Calculated properties

SrPb2Te2Se in Immm, #71 by DFT-r2SCAN -> cell volume V (12 atoms) 407.2 Å³, volume per atom 33.94 Å³
PdNiSi2 in Pmc21, #26 by DFT-PBEsol -> cell volume V 105.3 Å³, number of formula units Z 2
K3H2F in Immm, #71 by SG4 -> cell volume V (Z = 2) 252.8 Å³
Heusler MnRh2Ge in Fm-3m by DFT-PBE -> cell volume V (16 atoms) 224.4 Å³
Sc2BN3 in P63mc, #186 by SevenNet-l3i5 (machine-learned potential) -> cell volume V (Z = 2) 141.4 Å³
cubic antiperovskite Na3OCl by PET-MAD-S 1.6 (machine-learned potential) -> cell volume V (Z = 1) 88.68 Å³
Y2MgRh in Fm-3m by DFT-r2SCAN -> cell volume V (Z = 4) 365.0 Å³
Lu2CdZn in Fm-3m, #225 by DFT-r2SCAN -> cell volume V (16 atoms) 360.5 Å³
Pb2HgZnTe4 in Pmm2, #25 by DFT (LDA) (remark: doubtful: it relaxed to a cell whose proportions differ from the given one's by over 8%) -> cell volume V 280.4 Å³, number of formula units Z 1, volume per atom 35.05 Å³
CsRb2CdF5 in Immm, #71 by DFT-r2SCAN -> cell volume V (Z = 2) 377.1 Å³, volume per atom 20.95 Å³
InGa2Al3P6 in P-4m2, #115 by GFN1-xTB (tight binding) -> cell volume V 268.8 Å³, number of atoms in the cell 12, volume per atom 22.40 Å³
HfZrSi4 in Amm2, #38 by MACE-MPA-0 (machine-learned potential) -> cell volume V 196.8 Å³, number of atoms in the cell 12
Ti2GeO3 in Imm2, #44 by r²SCAN+U -> cell volume V 312.5 Å³, number of atoms in the cell 24, volume per atom 13.02 Å³
Ta2NiRh3 in C2, #5 by DFT-PBEsol -> cell volume V 172.3 Å³, number of formula units Z 2, volume per atom 14.36 Å³
Ta3Nb5Au2 in Amm2 by BEEF-vdW -> cell volume V 363.4 Å³, number of atoms in the cell 20
WMoS4 in Pm, #6 by GFN1-xTB (tight binding) -> cell volume V 103.1 Å³, number of formula units Z 1
Sr4MgZn3Ge4 in Pmm2, #25 by PET-OMat-S (machine-learned potential) -> cell volume V 309.9 Å³, number of formula units Z 1
CO2 in Pnma by r²SCAN+D4 -> cell volume V (Z = 4) 164.0 Å³
CsEuS2 in R-3m, #166 by MACE-MPA-0 (machine-learned potential) -> cell volume V (hexagonal axes, 12 atoms) 382.6 Å³
MgCdSn2O6 in R3, #146 by DFT-r2SCAN -> cell volume V (hexagonal axes, 30 atoms) 363.6 Å³
Hf2ZrMoO8 in Amm2, #38 by SevenNet-0 (machine-learned potential) -> cell volume V 269.3 Å³, number of atoms in the cell 24, volume per atom 11.22 Å³
SrCaSi in F-43m, #216 by r²SCAN+rVV10 -> cell volume V (Z = 4) 401.5 Å³, volume per atom 33.46 Å³
As2SO6 in P21212, #18 by HSE06+D3 -> cell volume V 252.5 Å³, number of atoms in the cell 18
hexagonal close-packed Pd by MACE-MPA-0 (machine-learned potential) -> cell volume V 31.23 Å³, number of atoms in the cell 2, volume per atom 15.61 Å³